- strontium tin germanide Sr3Sn2Ge2 in No. 71: DFT (r2SCAN) bare Drude plasma energy 3.40 eV, minimum unscreened plasma energy over polarizations 1.96 eV, lowest plasmon frequency 11.70 eV, solar absorptance at zero transmittance 55 %, luminous transmittance T_lum for a 10 nm thin film 38 %, hyperbolic window width 0.00 eV
- intermetallic CaMgIn5 in No. 123: DFT (r2SCAN) bare Drude plasma energy 6.16 eV, minimum unscreened plasma energy over polarizations 5.91 eV, lowest plasmon frequency 11.24 eV, plasmonic figure of merit −ε′/ε″ at 633 nm 1.5, solar absorptance at zero transmittance 19 %, luminous transmittance T_lum for a 10 nm thin film 24 %